Simulation summary

Cs2AuHCl6 (I4/mmm); r²SCAN+rVV10 shifted to the HSE06 gap; onset of direct absorption at 1 per μm 2.96 eV; calculated onset above band gap 0.21 eV; onset of direct absorption at 10 per μm 3.20 eV; direct absorption at 589 nm 0.00 per μm; efficiency of an ideal solar cell 0.5 μm thick by direct absorption 5.1 %
In3P2N (I-4m2, #119); DFT (r2SCAN); volume 21.9 Å³ per atom
BaSiTeO6 (P-31c), at 300 K; DFT (r2SCAN); lattice thermal conductivity 8.6 W/(m K); isotopically pure lattice thermal conductivity 8.7 W/(m K); lattice thermal conductivity in 100 nm grains 6.0 W/(m K); lattice thermal diffusivity 4.2 mm²/s; isochoric heat capacity 2.07 MJ/(m³ K); heat capacity weighted anharmonic linewidth percent of frequency 1.0
NiCs2P2 (Cmcm, #63); r²SCAN+rVV10; electrons per atom (filled shells, Cs 5p) 5.9; band centre from the valence band top (filled shells, Cs 5p) -10.09 eV; electrons per atom (filled shells, Ni 3d) 8.9; band centre from the valence band top (filled shells, Ni 3d) -1.43 eV; electrons per atom (filled shells, P 3p) 4.0; band centre from the valence band top (filled shells, P 3p) -3.10 eV
monoclinic caesium tetraiodocadmate (P2_1/m, #11); r²SCAN+rVV10; field gradient Vzz (Cd) -1.72 ×10²¹ V/m²; field gradient's asymmetry (Cd) 0.81
AlTlSiO4 (Pnma, #62), hydrogen at an interstitial site (H_i); r²SCAN with HSE06 band edges; transition level above valence band (+1/-1) 4.00 eV; transition level below conduction band (+1/-1) 0.83 eV
SrVO3 (P21/m), at 600 K; r²SCAN+U; lattice thermal conductivity (a) 2.3 W/(m K); lattice thermal conductivity (b) 3.4 W/(m K); lattice thermal conductivity (c) 1.7 W/(m K)
SiO2(101) (I-42d)/MoSe2(0001); r²SCAN+rVV10; shortest distance across 2.38 Å
Sr3CrSn2O9 (C2/m); r²SCAN+U; bulk modulus 171 GPa
AuAgTiMg (F-43m, #216); DFT (r2SCAN); mean Bader basin volume (Mg) 5.6 Å³; mean Bader basin volume (Ti) 11.2 Å³; mean Bader basin volume (Ag) 23.0 Å³; mean Bader basin volume (Au) 28.7 Å³
Zn2IrSr (Cmcm, #63); DFT (r2SCAN) (remark: metallic, and in good metals electrons carry most of the heat); bulk over shear modulus 2.43; longitudinal sound speed 3.23 km/s; transverse sound speed 1.67 km/s; mean sound speed 1.87 km/s; Debye temperature 200 K; minimum lattice thermal conductivity 0.47 W/(m K)
Al2BaTe4 (P4/nbm, #125), substitutional nitrogen impurity at the tellurium site (NTe); r²SCAN+rVV10 with HSE06 band edges (remark: further charges may be stable); transition level above valence band (0/-1) 0.60 eV; transition level below conduction band (0/-1) 1.65 eV
TeBrO3F5 (P2_1/c, #14); r²SCAN+rVV10; formation energy -1.25 eV per atom
Li4WTa5 (Cmmm, #65); DFT-PBEsol; bulk modulus 72 GPa
RhInSr3O6 (R-3c, #167), electrons as charge carriers; r²SCAN + SOC; Seebeck coefficient at 900 K (doping 1e+18 per cm³) -539 μV/K; Seebeck coefficient at 900 K (doping 1e+19 per cm³) -342 μV/K; Seebeck coefficient at 900 K (doping 1e+20 per cm³) -162 μV/K; Seebeck coefficient at 900 K (doping 1e+21 per cm³) -56 μV/K
ordered Cd0.5Zn0.5Se (Cm, #8), at T = 300 K; r²SCAN+rVV10; lattice thermal conductivity (a) 4.6 W/(m K); lattice thermal conductivity (b) 5.2 W/(m K); lattice thermal conductivity (c) 4.9 W/(m K)